Simulation summary

[r²SCAN] TiMoN₂ (P-6m2): density of states N(E) averaged over approximately E_F ± 0.2 eV = 0.272 states/eV per atom, ⟨v_F⟩ = 2.213 10⁵ m/s, polycrystalline shear modulus in the Voigt-Reuss-Hill approximation = 226.2 GPa, aggregate Young's modulus Y (VRH) = 550.6 GPa, elastic stiffness constant C11 = 614.5 GPa, elastic stiffness constant C12 = 198.6 GPa
[r²SCAN] KO₃Br (R3m): minimum optical phonon frequency ω_min at the Γ point (imaginary modes negative) = 98.77 cm⁻¹
[r2SCAN+rVV10] SrTa₂Cl₁₂ (I4₁/a), no spin: mass density = 3.12 g/cc, energy of cohesion = 4.15 eV atom⁻¹
[PBE+D3(BJ)] TiSnS₃Se (P3m1), +0.8% biaxial strain in the (0001) plane (remark: without LO-TO splitting): ω_max(Γ) = 359 cm⁻¹
[PET-OMAD-S (machine-learned potential)] Al₃PSb₂ (Imm2): B_0 = 59 GPa
[HSE] BeWO₄ (I4₁/amd): calculated E_g^dir = 3.79 eV
[HSE06+D3] K2NiF4-type Ba₂ZrO₄: E_f = -3.33 eV atom⁻¹
[r²SCAN] SrPtSi₂As (I4mm): average volume per atom = 19.5 Å3/atom
[r2SCAN+U] FeV₃O₉ (P6/mcc): net magnetization = 0.00 μ_B/atom
[HSE] SbI₃Br₂Cl₆ (P-1): calculated E_g^dir = 2.17 eV
[PBE+D3(BJ)] ordered Hf₀.₅Ti₀.₅Se₂ (C2/m), nanosheet, 1 layer: cleaving energy = 0.48 J/m^2
[r²SCAN] AlB2-type ScZn₂: calculated band-gap energy = 0.00 eV
[HSE06@PBE] PbSnO₂ (P4/nmm), nanosheet, 1 layer: calculated min. direct gap = 3.502 eV
[GGA-PBEsol] fcc Ca (Fm-3m), +4.5% shear strain between [001] and [110]: electron MFP at 300 K = 18.39 nm
[GGA-PBEsol] LaAg (Pm-3m): mass density = 7.748 g/cc, mean distance to the closest neighbouring atom = 3.251 Å, lattice parameter a = 3.754 Å, mean bond length between the La site and its 8 nearest neighbours = 3.251 Å [measured: a = 3.814 Å (CsCl type, polycrystal, 298 K, X-ray diffraction)]
[r2SCAN+U] MgFeCl₄ (Fdd2): mass density = 2.86 g/cc, E_compound − E_competing phases = 27 meV per atom